DFT results

Cd2PtPuO6 (space group C2/m) by r²SCAN → electron effective mass 30.00 electron masses
K2HgSnI4 (space group C2/m) by r2SCAN+rVV10 → electron effective mass 0.67 electron masses
Sc2BiSbO8 (space group Cmmm) by r2SCAN+rVV10 → electron effective mass 0.31 electron masses
SrSc2Se4 (space group Fd-3m) by GGA-PBEsol → electron effective mass 0.60 electron masses